First-principles data

compound & symmetry & method & result \\
\hline
Hf3PN & Cmcm, orthorhombic & HSE06 hybrid DFT & unit cell volume 307.3 Å³; number of atoms in the cell 20 \\
LuV4Al8 & I4/mmm, tetragonal & DFT (PBE) & unit cell volume 428.7 Å³; number of atoms in the cell 26 \\
ordered Sc2Te0.5Se2.5 & C2, monoclinic & DFT (PBEsol) & unit cell volume 490.0 Å³; number of atoms in the cell 20; volume per atom 24.50 Å³ \\
La3FeBi & Pm-3m, cubic & r2SCAN+rVV10 & unit cell volume 143.1 Å³; number of atoms in the cell 5 \\
MnPO3F & P63mc & r2SCAN+rVV10 & unit cell volume 144.5 Å³; number of atoms in the cell 12 \\
In4AlSb5 & I-4m2, tetragonal & PET-OMat-S (machine-learned potential) & unit cell volume 703.6 Å³; number of formula units Z 2 \\
MgAu2IrO4 & P2/m, monoclinic & r2SCAN meta-GGA & unit cell volume 101.2 Å³; number of atoms in the cell 8; volume per atom 12.65 Å³ \\
Li2ZnMo2N4 & P3m1, trigonal & r2SCAN meta-GGA & unit cell volume 85.95 Å³; number of formula units Z 1 \\
Ta3O4N & P-1, triclinic & r2SCAN meta-GGA & unit cell volume 283.7 Å³; number of atoms in the cell 24 \\
PdGeSe3 & C2/m, monoclinic & r2SCAN+rVV10 & unit cell volume 489.3 Å³; number of formula units Z 4; volume per atom 24.46 Å³ \\
AlGaMgO4 & Imma & r2SCAN+rVV10 & unit cell volume (28 atoms) 275.6 Å³ \\
B5N4As & Imm2, orthorhombic & r2SCAN meta-GGA & unit cell volume 144.7 Å³; number of atoms in the cell 20; volume per atom 7.237 Å³ \\
Pb2TeS & Imma & WC & unit cell volume 467.4 Å³; number of atoms in the cell 16 \\
Au5Ag & P-62m & SCAN+rVV10 & unit cell volume 101.6 Å³; number of atoms in the cell 6 \\
Pt5Pb & Cmmm, orthorhombic & PET-OMAD-S (machine-learned potential) & unit cell volume (Z = 2) 194.6 Å³ \\
CaPd2Ge2 & I4/mmm & SevenNet-0 (machine-learned potential) & unit cell volume (Z = 2) 193.6 Å³ \\
KTlO & C2/m & r2SCAN meta-GGA & unit cell volume (Z = 4) 281.5 Å³ \\
LaRuNiP2 & I-4m2 & r2SCAN meta-GGA & unit cell volume (10 atoms) 170.9 Å³ \\
rocksalt gallium monoarsenide & - & CHGNet 0.3.0 (machine-learned potential) & unit cell volume (Z = 4) 160.5 Å³ \\
Lu3C & Immm & HISS & unit cell volume (Z = 2) 187.7 Å³ \\
(H3O)2SnCl6·8H2O & P21/c, monoclinic & r2SCAN+rVV10 & unit cell volume (Z = 2) 857.2 Å³ \\
Ba4O3F2 & C2/m, monoclinic & r2SCAN+D4 & unit cell volume (18 atoms) 419.0 Å³ \\
GdInCl6 & C2, monoclinic & r2SCAN+rVV10 & unit cell volume 454.1 Å³; number of atoms in the cell 16; volume per atom 28.38 Å³ \\
Cd3ZnSe4 & P-43m & r2SCAN+rVV10 & unit cell volume 214.3 Å³; number of formula units Z 1 \\